Simulation summary

Crystal & Symmetry & Functional & Remark & Result \\
\hline
Co1 Hf4 Pd14 Sc1 & P4/m & DFT-PBEsol & - & mass density 12.58 g/cm³; formation energy ΔE$_{cp}$ relative to the most competing phases 25 meV atom⁻¹; electronic density of states at the Fermi level N(E$_{F}$) 0.24 per eV per atom \\
amorphous Ta56Ti44 oxide & - & r²SCAN+rVV10 & a learned potential made the glass & ρ 6.27 g/cm³ \\
amorphous Si70P16Mg14 oxide & - & r²SCAN+rVV10 & a learned potential made the glass & ρ 2.39 g/cm³ \\
Ag2 Mg1 Si1 Te4 & Pmn2$_{1}$ & DFT-r2SCAN & - & mass density 5.17 g/cm³; formation energy ΔE$_{cp}$ relative to the most competing phases 7 meV atom⁻¹; energy of cohesion 2.99 eV per atom \\
Ag2Pt3TiSe6 & P-3m1 & r²SCAN+rVV10 & - & mass density 9.08 g/cm³; formation energy ΔE$_{cp}$ relative to the most competing phases 24 meV atom⁻¹; energy of cohesion 4.37 eV per atom \\
BiCuOTe (bismuth copper oxytelluride) & P4/nmm & DFT-r2SCAN & - & mass density 8.83 g/cm³; formation energy ΔE$_{cp}$ relative to the most competing phases 23 meV atom⁻¹; energy of cohesion 3.41 eV per atom; electronic density of states at the Fermi level N(E$_{F}$) 0.02 per eV per atom \\
N10 Sc9 Th1 & P4/m & DFT-r2SCAN & - & mass density 5.31 g/cm³; formation energy ΔE$_{cp}$ relative to the most competing phases 66 meV atom⁻¹; energy of cohesion 6.57 eV per atom; electronic density of states at the Fermi level N(E$_{F}$) 0.11 per eV per atom \\
Al2 In1 N3 & Cmc2$_{1}$ & r²SCAN+rVV10 & - & mass density 4.94 g/cm³; formation energy ΔE$_{cp}$ relative to the most competing phases 5 meV atom⁻¹; energy of cohesion 5.25 eV per atom \\
Co3 Os1 & Fm$\bar{3}$m & DFT-r2SCAN & - & mass density 12.52 g/cm³; formation energy ΔE$_{cp}$ relative to the most competing phases 222 meV atom⁻¹; energy of cohesion 5.35 eV per atom; electronic density of states at the Fermi level N(E$_{F}$) 0.90 per eV per atom \\
As1 Ge1 Te3 & R$\bar{3}$ & r²SCAN+rVV10 & - & mass density 5.85 g/cm³; formation energy ΔE$_{cp}$ relative to the most competing phases 10 meV atom⁻¹; energy of cohesion 2.95 eV per atom \\
Co2 Fe1 Si1 & Fm$\bar{3}$m & DFT-r2SCAN & - & mass density 7.63 g/cm³; formation energy ΔE$_{cp}$ relative to the most competing phases -43 meV atom⁻¹; energy of cohesion 5.11 eV per atom; electronic density of states at the Fermi level N(E$_{F}$) 0.17 per eV per atom \\
amorphous (SiO$_{2}$)$_{0.684}$(Al$_{2}$O$_{3}$)$_{0.184}$(B$_{2}$O$_{3}$)$_{0.132}$ & - & r²SCAN+rVV10 & a learned potential made the glass & ρ 2.40 g/cm³ \\
Li2Ta7C6N2 & P-3m1 & DFT-r2SCAN & - & mass density 11.52 g/cm³; formation energy ΔE$_{cp}$ relative to the most competing phases 33 meV atom⁻¹; energy of cohesion 7.47 eV per atom; electronic density of states at the Fermi level N(E$_{F}$) 0.27 per eV per atom \\
Ni1 Rh1 Ta6 & Pm$\bar{3}$ & DFT-r2SCAN & - & mass density 15.59 g/cm³; energy of cohesion 7.45 eV per atom; electronic density of states at the Fermi level N(E$_{F}$) 0.599 per eV per atom \\
VP4 & C2/c & DFT-r2SCAN & - & mass density 3.51 g/cm³; energy of cohesion 4.09 eV per atom \\
amorphous Ge42As7Te29Se22 & - & r²SCAN+rVV10 & a learned potential made the glass & ρ 5.092 g/cm³; Young's modulus 25.345 GPa; average number of nearest neighbors per atom 2.927; mean bond distance 2.574 Å; formation energy per atom -0.010 eV per atom \\